With r2SCAN, we obtain for Ni3Cu5(221) in No. 65 a WF of 4.91 eV.